Simulation summary

rev-vdW-DF2 run on SnPtS2Se2 in P3m1, No. 156 finished: volume of the unit cell = 132.2 Å³, number of atoms in the cell = 6
DFT (r2SCAN) run on uranium rhodium boride U2Rh6B in Fm-3m, No. 225 finished: volume of the unit cell = 549.0 Å³, number of formula units Z = 4
DFT (LDA) run on hcp lutetium finished: volume of the unit cell = 52.05 Å³, number of atoms in the cell = 2
GFN1-xTB (tight binding) run on Al3InP4 in P-43m finished: volume of the unit cell = 181.1 Å³, number of formula units Z = 1
SevenNet-l3i5 (machine-learned potential) run on lithium cobalt chloride Li2CoCl4 in Cmmm, No. 65 finished: volume of the unit cell (Z = 2) = 271.5 Å³
DFT (r2SCAN) run on BiZn2O2(PO4) in Pnma, No. 62 finished: volume of the unit cell = 490.8 Å³, number of formula units Z = 4, volume per atom = 12.27 Å³
r²SCAN+rVV10 run on zirconium titanium selenide ZrTi2Se6 in P-31m, No. 162 finished: volume of the unit cell (9 atoms) = 209.6 Å³
r²SCAN+rVV10 run on delafossite palladium cobaltate in R-3m, No. 166 finished: volume of the unit cell (hexagonal axes, 12 atoms) = 121.5 Å³
PET-OMat-S (machine-learned potential) run on magnesium copper antimonide Mg3Cu3Sb4 in P-43m, No. 215 finished: volume of the unit cell = 247.4 Å³, number of formula units Z = 1
DFT (r2SCAN) run on YbZnSi in P-6m2 finished: volume of the unit cell (Z = 1) = 59.82 Å³, volume per atom = 19.94 Å³
DFT (r2SCAN) run on TaAs in I41md finished: volume of the unit cell = 138.7 Å³, number of formula units Z = 4
DFT (r2SCAN) run on Tl2HgI4 in P21 finished: volume of the unit cell (Z = 2) = 594.6 Å³
DFT (r2SCAN) run on Zr-Rh-Cu compound Zr2RhCu in Fm-3m, No. 225 finished: volume of the unit cell = 280.6 Å³, number of formula units Z = 4
DFT (r2SCAN) run on gadolinium bismuth oxide GdBiO3 in Cm, No. 8 finished: volume of the unit cell = 345.8 Å³, number of formula units Z = 4, volume per atom = 17.29 Å³
DFT (r2SCAN) run on Ir2GeSi in Pmn21 finished: volume of the unit cell = 119.3 Å³, number of atoms in the cell = 8
PET-OMat-S (machine-learned potential) run on W-Ru-Co-Cu compound WRuCoCu in Pmmm, No. 47 finished: volume of the unit cell (Z = 1) = 52.02 Å³